Calculated properties

## BeCd2Zn2Te5 (R3m)
HSE06 results
unit-cell volume (hexagonal axes): 903.2 Å³
number of atoms in the cell: 30

## Ta3Pd2 (I4/mmm)
r2SCAN results
unit-cell volume (Z = 2): 167.0 Å³

## Mg2HgZn2S5 (I-4m2)
r2SCAN results
unit-cell volume: 439.2 Å³
number of formula units Z: 2

## Zr2PdSb3 (P-4m2)
vdW-DF3-opt2 results
unit-cell volume (6 atoms): 133.7 Å³

## AlIr2Cu21 (P2/m)
PBEsol results
unit-cell volume: 280.9 Å³
number of formula units Z: 1

## Ti2WPd (P4/mmm)
r2SCAN results
unit-cell volume: 62.80 Å³
number of atoms in the cell: 4
volume per atom: 15.70 Å³

## ZrOSe (F-43m)
r2SCAN results
unit-cell volume: 212.5 Å³
number of formula units Z: 4

## MnP-type WP
PBE results
unit-cell volume (8 atoms): 117.6 Å³

## MgZn4SSe4 (I-4m2)
LDA results
unit-cell volume: 446.1 Å³
number of formula units Z: 2

## SrMn3O4 (Pnma)
r2SCAN+U results
unit-cell volume: 396.2 Å³
number of atoms in the cell: 32

## Ac2CuRuO6 (I4/m)
r2SCAN results
unit-cell volume (20 atoms): 258.6 Å³

## ordered Mg0.5Zn0.5S (I-42d)
r2SCAN results
unit-cell volume: 337.6 Å³
number of atoms in the cell: 16